Computed values

PtTeSe$_{4}$ (space group C2/m, No. 12), Al at the Te position | r2SCAN+rVV10 with HSE06 band edges (remark: Its formation energy is below zero at every Fermi level, so either the crystal takes up this defect in bulk, or a competing phase that would limit it isn't listed) | (0/−) CTL above the VBM 0.01 eV | (0/−) CTL below the CBM 0.42 eV
AgBeCl$_{4}$ (space group I$\bar{4}$, No. 82) | r2SCAN+rVV10 shifted to the HSE06 gap | long-wavelength refractive index 2.15 | high-frequency relative permittivity 4.61 | index of refraction at 589 nm 2.49 | zero-frequency electronic birefringence Δn(0) 0.458 | Δn(589 nm) 0.852 | energy at which direct absorption first reaches 1 per micrometre 1.58 eV
Sc2CrAuC (space group P4/mmm) | DFT (r2SCAN) | unscreened plasma energy of the conduction electrons 3.69 eV | lowest of the three principal unscreened plasma energies 3.14 eV | energy of the lowest plasmon mode 13.73 eV | solar absorptivity of the opaque material 51 % | visible light transmittance of a 10 nm film 34 % | bandwidth of hyperbolic dispersion 0.00 eV
spinel AgIn$_{5}$S$_{8}$, temperature: 300, grain: 50, mass of: Ag, mass: 23.0 | Boltzmann equation in r2SCAN+rVV10, with Ag's mass set to 23 | off-diagonal share of the phonon thermal conductivity at 300 K from r2SCAN Boltzmann transport with one atomic species assigned a different mass 7.80 % | 4-phonon to total scattering rate ratio τ$_{4ph}$⁻¹/τ$_{tot}$⁻¹ for heat-carrying modes with one element's mass rescaled (phonon BTE, r2SCAN, 300 K) 12.5 % | Λ$_{50}$ at 300 K (phonon BTE, r2SCAN, mass of one element changed) 93.1 nm | BTE-calculated LTC along the a axis at 300 K using r2SCAN with one element assigned a different mass 3.44 W m-1 K-1 | r2SCAN lattice thermal conductivity κ$_{lat}$ in the b direction at 300 K from the Boltzmann transport equation with one element's mass altered 3.44 W m-1 K-1 | r²SCAN Boltzmann transport lattice thermal conductivity κ$_{lat}$ along c at 300 K with an artificial mass for one element 3.44 W m-1 K-1
Sc2Co3Si (space group P63/mmc), (10-10) surface, 4.3 Å film | DFT-PBEsol | γ$_{surf}$ 2.22 J m-2
In2Se2S (space group I41md), interstitial Se | r2SCAN+rVV10 with HSE06 band edges (remark: further charges may be stable) | (2+/0) CTL above the VBM 0.22 eV | (2+/0) CTL below the CBM 2.13 eV | (0/2−) CTL above the VBM 1.82 eV | (0/2−) CTL below the CBM 0.53 eV
CoSi$_{3}$P$_{3}$ (space group P2$_{1}$, No. 4) | DFT (r2SCAN) | frequency of the strongest IR mode 471 cm-1 | band strength A of the most intense IR absorption 256 km/mol | ΣI_IR 2744 km/mol | highest polar LO phonon frequency 521 cm-1
Cs$_{2}$SiAs$_{2}$ (space group Ibam, No. 72) | r2SCAN + SOC | intrinsic S$_{aa}$(900 K) -331 uV/K | intrinsic b-axis thermopower at 900 K -40 uV/K | undoped c-axis Seebeck coefficient at 900 K -56 uV/K